formula; space group; method; result
cubic BAs; F-43m, cubic; the RPA on formation and cohesion (on PBEsol's orbitals); E_coh (RPA) 4.32 eV per atom
Zr2Co3Si; P63/mmc; the RPA on formation and cohesion (on PBEsol's orbitals); E_coh (RPA) 5.45 eV per atom
barium antimonide BaSb; P-6m2, hexagonal; the RPA on formation and cohesion (on PBEsol's orbitals); "E_coh (RPA) 3.37 eV per atom; RPA energy of formation ΔEf -1.14 eV per atom"